Calculated properties

Within r²SCAN, PtGa₂ on a 6H-SiC(0001) substrate is found to have an interface energy of 1.68 J/m².
YPt₂ on a ZnSe(110) substrate was studied in r²SCAN, where its interface energy equals -0.12 J/m².
Within r²SCAN, VH₂ on a Si(111) substrate is found to have an interface energy of 0.93 J/m².
ErZn₁₂ on a 4H-SiC(0001) substrate was studied in r²SCAN, where its interface energy equals 1.90 J/m².